Calculated properties

DFT-r2SCAN gives intermetallic Ta2Nb (I4/mmm, tetragonal) a width of the clear window above the lowest plasmon of 0.00 eV, a width of the hyperbolic range of photon energy of 0.00 eV, a chroma C* of 7, a lightness L* of 71, a redness a* of 5 and a yellowness b* of -4.
DFT-r2SCAN gives MgGeN2 (P3m1, trigonal) a lowest optical phonon at the zone centre (negative if imaginary) of 164.7 cm⁻¹.
r2SCAN+U gives manganese iron fluoride (MnFeF5) (C222_1, orthorhombic) a formation energy of -2.77 eV per atom.
DFT-PBEsol predicts that L10 NiFe (P4/mmm, tetragonal) (under biaxial strain of +0.5% in the (001) plane) has a magnetic moment of 1.59 μB per atom. Experiment gives unstrained Fe0.5Ni0.5 (alloy, Fm-3m) a saturation moment per atom of 1.56 μB (single crystal, 300 K, disordered, volume magnetization).
optB86b-vdW predicts that TaNbSe2Cl2 (Pmn21) has a volume of 20.8 Å³ per atom.
DFT-HSE06 gives rubidium chromium tin selenide (RbCrSnSe4) (Pm, monoclinic) a calculated band gap of 1.13 eV.
r2SCAN+rVV10 predicts that cotunnite-type SnCl2 (Pnma, orthorhombic) has a lowest optical vibration at Γ of 17 cm⁻¹ and a highest vibration at Γ, with the longitudinal shift of 260 cm⁻¹.
r2SCAN+rVV10 predicts that Bi(HF2)F4 (P-1) has a magnetic moment of 0.00 μB per atom.
DFT-PBE gives Al3As2Sb (P3m1) (remark: doubtful) a static dielectric constant of 12.7.
r2SCAN+rVV10 gives Rb2Au3Zn3 (P3m1) a spin polarisation of the current, negative for the minority spin of 0.0 %, a root-mean-square Fermi velocity of 9.12 10⁵ m/s, a lowest plasma frequency of any direction of 1.69 eV, a resistivity times mean free path of 20.9 10⁻¹⁶ Ω m², a resistivity times mean free path, along the best axis of 15.0 10⁻¹⁶ Ω m² and a resistivity times mean free path, along the worst axis of 97.1 10⁻¹⁶ Ω m².
DFT-r2SCAN predicts that strontium iron oxide (Sr3Fe2O8) (R-3m, rhombohedral) has a density of 4.73 g/cm³, an energy above competing phases of 67 meV/atom and a cohesive energy of 5.06 eV/atom.
rigid-ion Morse (force field) gives calcium zinc oxide (CaZn2O3) (I4/mmm, tetragonal) a bulk modulus of 140 GPa.
DFT-r2SCAN predicts that barium magnesium zinc phosphide (BaMgZn4P4) (P-3m1, trigonal) has a shear modulus of 40 GPa and a Young's modulus of 102 GPa.
HSE06@PBE gives GaAl2P2Sb (Cm, monoclinic) (lattice parameters set to GaAl2P2As values) a calculated band gap of 1.17 eV.
PET-MAD-S 1.6 (machine-learned potential) gives antifluorite Li2Se (uniaxial strain ε = +2% along [111]) an energy relative to the unstrained cell of 1.580 meV/atom and a uniaxial stress, positive in tension of 1.351 GPa.
WC gives Mg2SnSiN4(100) (I-4, tetragonal) (d_slab = 7.1 Å) (remark: doubtful: it includes the strain energy of another functional's geometry) a surface energy of 2.96 J/m².